| crystal | symmetry | method | magnitude of the In quadrupole coupling constant [MHz] | frequency of the uppermost In NQR line [MHz] |
|---|---|---|---|---|
| I4InNaO12 | P2_1/c, No. 14 | r²SCAN+rVV10 | 85.6 | 13.6 |